Calculated properties

Mg2SiSe4 [Fd-3m]
functional: PBEsol
frequency of the lowest Γ-point optical mode (negative values denote imaginary frequencies): 63.51 1/cm

Hf3MoAl2N2 [P3m1]
functional: MACE-MPA-0 (machine-learned potential)
frequency of the lowest Γ-point optical mode (negative values denote imaginary frequencies): 52.07 1/cm